| Crystal | Symmetry | Case | Functional | Result |
|---|---|---|---|---|
| MgBeGe₂As₄ | I-4 | - | SevenNet-l3i5 (machine-learned potential) | E_f -0.20 eV atom⁻¹ |
| CaP₂S₆ | C2/c | at 300 K | DFT-r2SCAN | upper cut-off frequency enclosing 50% of the integrated spectral thermal conductivity κ(ω) for 100 nm grains 61 cm⁻¹; upper cut-off frequency enclosing 90% of the integrated spectral thermal conductivity κ(ω) for 100 nm grains 442 cm⁻¹ |
| Ca2Ir2In | C2/c | - | DFT-r2SCAN | N(E_F) with SOC 0.66 per eV per atom |
| SrPd2SbAs | I4/mmm | - | DFT-r2SCAN | elastic stiffness C11 121 GPa; elastic stiffness C12 65.1 GPa; elastic stiffness C13 66.3 GPa; elastic stiffness C33 148 GPa; elastic stiffness C44 34.3 GPa; elastic stiffness C66 24.1 GPa |